r²SCAN+rVV10 predicts that Cu2GeTe2Se (space group No. 44) has a resistivity times mean free path along worst axis of 74.1 ×10⁻¹⁶ Ω m².